Simulation summary

- LuMnB2 (Pnma), double counting: fixed, bands: r2scan, kelvin: 600: r2SCAN+DMFT at 600 K with a fixed double counting magnetic-ion contribution to the states at the poorer edge of the DMFT gap (0 if there is no gap or a wide band sets it) 0.00 %
- FeRh₃Bi₁₂ (#148), double counting: fixed, bands: pbesol, kelvin: 600: PBEsol+DMFT at 600 K with a fixed double counting magnetic-ion contribution to the states at the poorer edge of the DMFT gap (0 if there is no gap or a wide band sets it) 0.00 %